DFT results

Within MACE-MPA-0 (machine-learned potential), Bi2RuTiO6 in C2/m is found to have a volume of the unit cell of 259.5 Å³ and a number of atoms in the cell of 20. Within PBEsol, orthorhombic Cr1 Mg1 O4 in Cmcm is found to have a conventional cell volume of 291.1 Å³ and a number of atoms in the cell of 24. Within optB86b-vdW, rhombohedral In2 S1 Se1 in R3m is found to have a volume of the unit cell (hexagonal axes) of 337.3 Å³ and a number of formula units Z of 3. RuCu3Al6 in P3m1 was studied in PET-MAD-S 1.6 (machine-learned potential), where its unit-cell volume (Z = 1) equals 148.0 Å³.